{"compound": "half-Heusler SnNiZr", "method": "r²SCAN", "remark": "signs depend on the cell's orientation", "piezo constant e14 [C m⁻²]": -0.09}
{"compound": "Bi2FeCrO6", "space_group": "R3", "method": "r2SCAN+U and HSE06", "remark": "signs depend on the cell's orientation", "piezo constant e11 [C m⁻²]": -0.45, "piezo constant e14 [C m⁻²]": 0.09, "piezo constant e15 [C m⁻²]": 2.83, "piezo constant e22 [C m⁻²]": 1.42, "piezo constant e31 [C m⁻²]": 2.36, "piezo constant e33 [C m⁻²]": 3.37}
{"compound": "triclinic Nb₂BaF₁₂", "space_group": "No. 1", "method": "r²SCAN", "remark": "signs depend on the cell's orientation", "piezo constant e31 [C m⁻²]": -0.01, "piezo constant e32 [C m⁻²]": 0.05, "piezo constant e33 [C m⁻²]": -0.38, "piezo constant e34 [C m⁻²]": -0.19, "piezo constant e35 [C m⁻²]": -0.07, "piezo constant e36 [C m⁻²]": -0.03}